Computed values

According to MACE-MPA-0 (machine-learned potential), intermetallic NbW3Al4 (space group Pm) has a cell volume V of 123.8 Å³ and a number of atoms in the cell of 8.

According to r2SCAN+U, NiCoO(PO4) (space group C2/c) has a cell volume V (Z = 4) of 337.6 Å³ and a volume per atom of 10.55 Å³.

At the r2SCAN meta-GGA level, K2Si4O9 (space group P63/m) shows a unit cell volume of 361.2 Å³, a number of atoms in the cell of 30 and a volume per atom of 12.04 Å³.

At the r2SCAN meta-GGA level, lithium chromium molybdenum chloride (LiCrMoCl7) (space group Pc) shows a cell volume of 547.4 Å³ and a number of formula units Z of 2.